Computed values

Within r2SCAN+rVV10, MnSbS₃ (Pnma) is found to have an energy above hull of 6 meV/atom, a cohesive energy of 3.71 eV/atom, a states at Fermi level of 0.09 per eV per atom, an unenhanced Sommerfeld coefficient of 1.10 mJ/(mol K²), a density of 4.36 g/cm³ and a formation energy with spin-orbit coupling of -0.609 eV/atom.